Simulation summary

At the DFT (r2SCAN) level, Mn2Fe5 [P-1] shows a bulk modulus B of 122 GPa.
According to DFT (r2SCAN), Ba5(BO3)3F [Pnma] has a bulk modulus B of 57 GPa.
According to DFT (r2SCAN), MgGaI3 [Pnma] has a bulk modulus B of 11 GPa.
At the DFT (r2SCAN) level, Ca2Rh3P3 [Pmmn] shows a bulk modulus B of 135 GPa.
At the r2SCAN+rVV10 level, Sn3Te2S [Immm] shows a bulk modulus B of 50 GPa.
At the DFT (r2SCAN) level, Ba8Bi4O17 [P1] shows a bulk modulus B of 79 GPa.
At the DFT (r2SCAN) level, YScTa2Ge2 [P4mm] shows a bulk modulus B of 118 GPa.
At the r2SCAN+rVV10 level, Ca2MgBi2 [Cmc2_1] shows a bulk modulus B of 33 GPa.
According to DFT (r2SCAN), Cu2TeS [P-4m2] has a bulk modulus B of 77 GPa.
At the r2SCAN+rVV10 level, Cs2NaTaTe4 [P-1] shows a bulk modulus B of 11 GPa.
According to SevenNet-0 (machine-learned potential), CaCdH2O2F2 [Pm] has a bulk modulus B of 64 GPa.
According to rVV10, RbTaSI4 [C2] has a bulk modulus B of 17 GPa.
According to DFT (r2SCAN), Y6SbS5 [C2/m] has a bulk modulus B of 90 GPa.
At the r2SCAN+U level, PrFeGe2O7 [P2_1/c] shows a bulk modulus B of 140 GPa.
According to DFT (r2SCAN), Nb3AlB8 [P6/mmm] has a bulk modulus B of 255 GPa.
In experiments on V (Im-3m), the bulk modulus is 161.9 GPa (298 K). According to RPBE, body-centered cubic vanadium has a bulk modulus B of 173 GPa.
According to DFT (r2SCAN), CaLaCo2Ni6B2 [Cmmm] has a bulk modulus B of 137 GPa.
At the DFT (r2SCAN) level, BaCa2MgAg4 [R-3m] shows a bulk modulus B of 27 GPa.
According to Stillinger-Weber (force field), ZnHg4Se2Te3 [I-4m2] has a bulk modulus B of 47 GPa.
According to PET-OMat-S (machine-learned potential), TaNiAl2 [P4/mmm] has a bulk modulus B of 160 GPa.
Experimentally, MgF2 (Pnma) has a bulk modulus of 163 GPa (PbCl2 type). According to r2SCAN+rVV10, MgF2 [Pnma] has a bulk modulus B of 44 GPa.
At the DFT (r2SCAN) level, CuIrO4 [I4_1md] shows a bulk modulus B of 218 GPa.
At the DFT (r2SCAN) level, Ca4Mg3Cu [P4/mmm] shows a bulk modulus B of 29 GPa.
According to DFT (r2SCAN), LaPdCuAl5 [Imm2] has a bulk modulus B of 99 GPa.